Calculated properties

compound & symmetry & method & near-Fermi-level density of states (DOS, window half-width ≈ 0.2 eV) [states/eV per atom] \\
\hline
Cu₅S₂SeTe₂ & No. 160 & optB86b-vdW & 0.757 \\
Ni3Sn-type AlLa₃ & No. 194 & GGA-PBEsol & 1.172 \\